r2SCAN+rVV10 with HSE06 band edges run on SnSb2Te4 on Bi2Te3 (remark: unreliable, as it has next to no gap; this method failed a lab check: barrier for holes) finished: ΔEv (Bi₂Te₃ relative to SnSb₂Te₄) = -0.601 eV
r2SCAN+rVV10 with HSE06 band edges run on vertical PbO/HfS₂ heterostructure of monolayers (remark: unreliable, as it has next to no gap; this method failed a lab check: barrier for holes) finished: ΔEv (HfS₂ relative to PbO) = -1.14 eV
r2SCAN+rVV10 with HSE06 band edges run on vertical WSe₂/GeH heterostructure of monolayers (remark: this method failed a lab check: barrier for holes) finished: ΔEv (GeH relative to WSe₂) = 0.125 eV
r2SCAN+rVV10 with HSE06 band edges run on vertical MoSe₂/WSe₂ heterostructure of monolayers (remark: this method failed a lab check: barrier for holes) finished: ΔEv (WSe₂ relative to MoSe₂) = 0.369 eV